First-principles data

Formula  Space group  Theory  Result
CdY  Pm-3m  r2SCAN  conventional cell volume 51.94 Å³; number of formula units Z 1; volume per atom 25.97 Å³
orthorhombic InAl4P4Sb  Imm2, no. 44  PET-OMAD-S+D3(BJ) (machine-learned potential)  volume of the conventional unit cell 444.2 Å³; number of atoms in the cell 20
orthorhombic Cu2AlGaO4  Imm2, no. 44  SevenNet-0 (machine-learned potential)  volume of the conventional unit cell 345.5 Å³; number of atoms in the cell 32
SrSc2O4  Pnma  r2SCAN  volume of the unit cell 348.9 Å³; number of atoms in the cell 28; volume per atom 12.46 Å³
cubic YTaRu2  Fm-3m, no. 225  r2SCAN  unit cell volume 276.0 Å³; number of atoms in the cell 16; volume per atom 17.25 Å³
tetragonal Ba2CaCl6  I4/mmm, no. 139  PET-MAD-S 1.6 (machine-learned potential)  unit cell volume (Z = 2) 536.1 Å³
monoclinic TlRu(SO4)2  C2/m, no. 12  r2SCAN  cell volume V 345.1 Å³; number of formula units Z 2; volume per atom 14.38 Å³
cubic NbV4Co  F-43m, no. 216  PBEsol  cell volume V (24 atoms) 327.0 Å³
orthorhombic Ga2AsSeCl  Pmn21, no. 31  rev-vdW-DF2  volume of the unit cell 253.4 Å³; number of atoms in the cell 10
hexagonal NpBr3  P63/m, no. 176  N12  unit cell volume (8 atoms) 237.3 Å³; volume per atom 29.67 Å³
hexagonal BaVSe3  -  PBE  unit cell volume (10 atoms) 254.7 Å³
orthorhombic ordered Ge0.875Si0.125  Amm2, no. 38  PBE  unit cell volume 376.4 Å³; number of atoms in the cell 16
tetragonal Sr3VO4F  I4/mcm, no. 140  PBE+U  unit cell volume 552.6 Å³; number of atoms in the cell 36
orthorhombic ordered HfTe0.5Se0.5  Imma, no. 74  rVV10  cell volume (16 atoms) 388.3 Å³
rhombohedral Ca4Au3Bi  R-3m, no. 166  SOGGA  unit-cell volume (hexagonal axes) 582.6 Å³; number of formula units Z 3
TaVIr6  P-6m2  MACE-MPA-0 (machine-learned potential)  unit-cell volume (Z = 1) 116.9 Å³